Calculated properties

Bi2Sn2S5 (space group P-3m1)
functional: r2SCAN+rVV10
total magnetic moment: 0.00 μB per formula unit

CoPt (space group Pmma, #51)
functional: OFR2
remark: not the ground state
net magnetic moment: 0.00 μB per formula unit

Co3CuSi8 (space group P4/mmm, #123)
functional: DFT (r2SCAN)
net moment m per formula unit: 0.00 Bohr magnetons

LiPaP2 (space group I41/amd, #141)
functional: r2SCAN+rVV10
total magnetic moment: 0.00 μB per formula unit

Li7Mg5 (space group C2/m, #12)
functional: r2SCAN+rVV10
total spin moment per formula unit: 0.00 μB

RbTiCl4 (space group Cmcm, #63)
functional: r2SCAN+rVV10
total magnetic moment per formula unit: 0.00 μB

Sc5S2 (space group C2/c)
functional: DFT (r2SCAN)
magnetic moment: 0.00 μB/formula unit

CoFe (space group Cmmm, #65)
functional: DFT (PBE)
net magnetic moment: 4.28 μB per formula unit

KSn3As3 (space group Pnma, #62)
functional: r2SCAN+rVV10
total spin moment: 0.00 μB per formula unit

Mg6LaTi (space group P4/mmm, #123)
functional: DFT (r2SCAN)
remark: not the ground state
magnetic moment: 1.35 μB/formula unit

CdXe2Br2 (space group P-3m1)
functional: r2SCAN+rVV10
magnetic moment per formula unit: 0.00 μB

ZrCrSb (space group Pnma, #62)
functional: DFT (LDA)
magnetic moment: 0.00 μB per formula unit

LiBe2AlS4 (space group Pc, #7)
functional: DFT (r2SCAN)
total spin moment: 0.00 μB per formula unit

Mn4PbCr3O12 (space group Im-3, #204)
functional: DFT (r2SCAN)
remark: another spin order may be lower
magnetic moment per formula unit: 24.0 μB

LaIrPO (space group P4/nmm, #129)
functional: DFT (r2SCAN)
total spin moment: 0.00 μB per formula unit

TiO2 (space group C2/c, #15)
functional: DFT (r2SCAN)
net magnetic moment: 0.00 μB per formula unit

MoGaOF2 (space group P4/mmm)
functional: MS0
remark: doubtful; another spin order may be lower
net moment per formula unit: 1.09 μB

RhSbS (space group P213, #198)
functional: r2SCAN+rVV10
net moment per formula unit: 0.00 μB

Sc8Ni2Ru (space group C2/m)
functional: DFT (r2SCAN)
magnetic moment: 0.00 μB/formula unit

CsBa6Ti3Ru2O18 (space group P-3m1, #164)
functional: r2SCAN+rVV10
net moment m per formula unit: 0.00 Bohr magnetons

La2Mg9Sb8 (space group C2, #5)
functional: r2SCAN+rVV10
net moment m per formula unit: 0.00 Bohr magnetons

TiAlB4 (space group Immm, #71)
functional: DFT (r2SCAN)
net magnetic moment: 0.00 μB per formula unit

LiCuGa2O4 (space group Pc, #7)
functional: r2SCANh
magnetic moment: 0.00 μB/formula unit

L21 TiFe2Ga
functional: MS1
remark: doubtful
net moment: 2.78 μB/formula unit

Hg2SeS (space group P3m1, #156)
functional: r2SCAN+rVV10
magnetic moment per formula unit: 0.00 μB

ZrNF (space group P21/m)
functional: DFT (r2SCAN)
net magnetic moment: 0.00 μB/formula unit

FePt2B (space group Pnma, #62)
functional: DFT (r2SCAN)
remark: another spin order may be lower
net magnetic moment: 3.09 μB per formula unit

NaNiIO6 (space group P312)
functional: r2SCAN+U
magnetic moment: 0.00 μB per formula unit

Mn5FePt2Ni8 (space group P-1)
functional: hybrid DFT (HSE06)
remark: another spin order may be lower
magnetic moment: 29.10 μB per formula unit

NaTaWO6 (space group Imma, #74)
functional: r2SCAN+rVV10
net magnetic moment: 0.00 μB per formula unit

Si4CF12 (space group I23, #197)
functional: rev-vdW-DF2
total magnetic moment per formula unit: 0.00 μB

CrNi3S4 (space group P-43m, #215)
functional: OFR2
magnetic moment: 1.27 μB/formula unit